Calculated properties

PBEsol+DMFT predicts that LaRuP (space group P4/nmm) has a γ of 1.587 mJ/(mol K²).
a learned potential, harmonic, on a structure that the potential relaxed and DFT didn't predicts that WC-type molybdenum mononitride (MoN) (space group P-6m2, #187) has a first phononic band gap edge ratio from a machine-learned interatomic potential (upper/lower, 1 when there is no gap) of 1, an E$_{ZP}$ (ML potential) of 63.2 meV per atom and a vibrational contribution to the entropy at T = 298 K (ML potential) of 36.6 J/(mol K).
DFT (r2SCAN) predicts that Au$_5$Sn with Cu substituted for 8 of the 20 Au atoms and Zn for 1 of the 4 Sn atoms has a relative formation volume of -3.42 %, a formation enthalpy of -0.0455 eV/atom and an E(compound) − E(competing phases) of 0.0579 eV/atom.
DFT (r2SCAN) gives Ta$_2$Ni$_{21}$B$_6$ (space group Fm-3m, #225) a vibrational entropy at 50 K of 35 J/(mol K), a vibrational entropy at 100 K of 165 J/(mol K), a vibrational entropy at 200 K of 455 J/(mol K), a vibrational entropy at 298 K of 684 J/(mol K), a vibrational entropy at 600 K of 1146 J/(mol K) and a vibrational entropy at 1000 K of 1505 J/(mol K).
DFT (r2SCAN) predicts that BaCuAuSn$_2$ (space group I-4m2, #119) has an E above hull of 65 meV per atom, an E$_{coh}$ of 3.65 eV/atom, a density of states at the Fermi energy of 0.36 per eV per atom, an unrenormalised electronic heat capacity coefficient of 4.30 mJ/(mol K²), a ρ$_{calc}$ of 8.29 g/cm^3 and a formation energy with SOC of -0.480 eV/atom.
r2SCAN+rVV10 predicts that Ca4La2Sb3O2 (space group I4/mmm) has an E above hull of 18 meV per atom, an E$_{coh}$ of 4.90 eV/atom, a density of states at the Fermi energy of 0.27 per eV per atom, an unrenormalised electronic heat capacity coefficient of 7.0 mJ/(mol K²), a ρ$_{calc}$ of 4.88 g/cm^3 and a formation energy with SOC of -2.045 eV/atom.
PBEsol+DMFT gives a sheet of FeNiSe$_4$ (space group C2/m, #12) (1 layer) a γ of 68.40 mJ/(mol K²).
DFT (r2SCAN) predicts that CaAg$_4$Al$_8$ (space group I4/mmm, #139) has an E above hull of 28 meV per atom, an E$_{coh}$ of 3.38 eV/atom, a density of states at the Fermi energy of 0.24 per eV per atom, an unrenormalised electronic heat capacity coefficient of 7.4 mJ/(mol K²) and a ρ$_{calc}$ of 5.00 g/cm^3.
r2SCAN, quasi-harmonic to first order, at constant pressure, with the electrons' part, if any gives MAX-phase Ti$_2$GeC a heat capacity at constant pressure at 300 K (r2SCAN) of 81.6 J/(mol K).
DFT (r2SCAN) predicts that Li$_4$Nd$_3$Ge$_4$ (space group Immm, #71) has an E above hull of 0.0 meV per atom, a density of states at the Fermi energy of 0.24 per eV per atom, an unrenormalised electronic heat capacity coefficient of 6.1 mJ/(mol K²) and a ρ$_{calc}$ of 5.59 g/cm^3.
DFT (r2SCAN) gives Sr$_2$Pd$_2$Ga$_3$ (space group C2/m, #12) an E above hull of 40 meV per atom, an E$_{coh}$ of 3.57 eV/atom, a density of states at the Fermi energy of 0.39 per eV per atom, an unrenormalised electronic heat capacity coefficient of 6.51 mJ/(mol K²) and a ρ$_{calc}$ of 6.42 g/cm^3.
PBEsol+DMFT predicts that Nb$_2$MoCo (space group P4/mmm, #123) (+2.4% uniaxial strain along [001]) has a γ of 15.136 mJ/(mol K²).
DFT (r2SCAN) gives ScHfZnIn (space group P4mm, #99) an E above hull of 65 meV per atom, an E$_{coh}$ of 3.90 eV/atom, a density of states at the Fermi energy of 0.46 per eV per atom, an unrenormalised electronic heat capacity coefficient of 4.36 mJ/(mol K²), a ρ$_{calc}$ of 8.44 g/cm^3 and a formation energy with SOC of -0.338 eV/atom.
DFT (PBEsol) predicts that BaCaSi (space group Pnma, #62) has a softest optical mode frequency at q = 0 (negative if unstable) of 50.25 cm-1, an α$_V$/3 (300 K) of 14.82 10⁻⁶/K, a Grüneisen parameter at 300 K of 1.196, a constant-pressure heat capacity (Cp) at 300 K of 72.90 J/(mol K) and an absolute entropy at 298.15 K of 118.05 J/(mol K).
PBEsol+DMFT gives Cr$_5$Al (space group Cmmm, #65) a γ of 29.346 mJ/(mol K²).
DFT (r2SCAN) predicts that TiNb14In (space group P4/mmm) has an E above hull of 29 meV per atom, an E$_{coh}$ of 6.08 eV/atom, a density of states at the Fermi energy of 1.12 per eV per atom, an unrenormalised electronic heat capacity coefficient of 42.4 mJ/(mol K²) and a ρ$_{calc}$ of 8.36 g/cm^3.